Simulation summary

CdC2H3PO3·H2O (Pmn21, No. 31), hole transport; r2SCAN + SOC; Seebeck coefficient at 900 K and a carrier concentration of 1e+18 cm⁻³: 778 μV/K; Seebeck coefficient at 900 K and a carrier concentration of 1e+19 cm⁻³: 579 μV/K; Seebeck coefficient at 900 K and a carrier concentration of 1e+20 cm⁻³: 382 μV/K; Seebeck coefficient at 900 K and a carrier concentration of 1e+21 cm⁻³: 193 μV/K
Sr3MoO6 (P21/c, No. 14), hole transport; HSE06 + SOC (remark: The holes are so heavy that they may hop rather than move in bands, which the calculation assumes); Seebeck coefficient at 900 K and a carrier concentration of 1e+18 cm⁻³: 841 μV/K; Seebeck coefficient at 900 K and a carrier concentration of 1e+19 cm⁻³: 643 μV/K; Seebeck coefficient at 900 K and a carrier concentration of 1e+20 cm⁻³: 444 μV/K; Seebeck coefficient at 900 K and a carrier concentration of 1e+21 cm⁻³: 245 μV/K